Ca₂Ge₄Ni₃Ru (P4̄m2, no. 115)
functional: r²SCAN
interband ε2 (3 eV): 8.4
interband ε2 (5 eV): 7.8

InSn₂ (I4/mmm, no. 139), (001) facet, 22.1 Å film
functional: WC
work function: 3.92 eV

Cs₃H₅Zn (I4/mcm, no. 140)
functional: r²SCAN
mean electron mass: 0.85 electron masses

Ba4CdIn (P4/mmm)
functional: r²SCAN
plasma frequency: 2.62 eV
rms Fermi velocity: 4.47 ×10⁵ m/s
resistivity times mean free path: 33.6 ×10⁻¹⁶ Ω m²
lowest plasma frequency: 1.26 eV
highest plasma frequency: 3.08 eV
resistivity times mean free path along best axis: 24.7 ×10⁻¹⁶ Ω m²

CsH₂NaPt (R3m, no. 160)
functional: SevenNet-l3i5 (machine-learned potential)
remark: doubtful: it relaxed to a cell whose proportions differ from the given one's by over 8%
energy of formation: -0.24 eV per atom

F₆MoPu (C2/m, no. 12)
functional: r2SCAN+U
mean electron mass: 25.00 electron masses

C₂GaSZr₄ (P6̄m2, no. 187)
functional: r²SCAN
field gradient Vzz (Ga): -17.4 ×10²¹ V/m²
field gradient's asymmetry (Ga): 0.00
quadrupole coupling size (Ga): 72.0 MHz
highest NQR line (Ga): 36.0 MHz
field gradient Vzz (C): 0.29 ×10²¹ V/m²
field gradient's asymmetry (C): 0.00

ilmenite-type calcium tin oxide, hydrogen interstitial (Hᵢ), in the growth that favours it most
functional: r2SCAN with HSE06 band edges
remark: further charges may be stable
formation energy with Fermi level in mid gap: 0.23 eV